DFT results

Q: What does PET-OMat-S (machine-learned potential) give for orthorhombic Sn₂CSi₅ (space group Cmm2, No. 35)?
A: The unit cell volume (16 atoms) is 331.9 Å³ and the volume per atom is 20.74 Å³.

Q: What does r2SCAN give for triclinic LuZrF₇ (space group P-1, No. 2)?
A: The cell volume (18 atoms) is 257.4 Å³ and the volume per atom is 14.30 Å³.

Task: estimate the PBE result for tetragonal La₂ScGaO₆ (space group P4/mmm, No. 123).
Answer: unit cell volume 127.5 Å³ and number of formula units Z 1

Q: What does r²SCAN+D4 give for orthorhombic CPNCl₂ (space group Pnma, No. 62)?
A: The volume of the conventional unit cell (Z = 4) is 442.6 Å³ and the volume per atom is 22.13 Å³.